DFT results

crystal & space group & method & imaginary dielectric function ε$_{2}$ (interband only) at 3 eV & imaginary dielectric function ε$_{2}$ (interband only) at 5 eV \\
\hline
Ga$_{3}$Ir$_{2}$RhZn$_{3}$ & P-62m & DFT-r2SCAN & 11 & 9.4 \\